Simulation summary

PET-OMat-S (machine-learned potential) gives HfPdCuIn in F-43m an aggregate compressional wave velocity VP of 4.022 km s⁻¹, a polycrystalline shear wave velocity of 1.835 km s⁻¹ and a θD from elastic constants of 238.7 K. PBEsol+DMFT gives ScNi2Si3 in I4/mmm (+1% uniaxial strain along [100]) a largest paramagnetic-state d-shell local moment at long times of 0.082 μB, a largest instantaneous d-shell magnetic moment of 0.985 μB and a quasiparticle mass enhancement factor m*/mb of 1.096. DFT-HSE06 predicts that Mg4HgS5 in Cmc21 has a heat of formation of -1.3 eV/atom. r2SCAN+rVV10 predicts that BiCdSe2I in C2/m has a bismuth electric field gradient (Vzz) of -31.9 ×10²¹ V/m², a η of the EFG at Bi of 0.08, a magnitude of CQ(Bi) of 326 MHz, a maximum bismuth nuclear quadrupole resonance (NQR) frequency of 54.2 MHz, an iodine electric field gradient (Vzz) of -23.4 ×10²¹ V/m² and a η of the EFG at I of 0.00.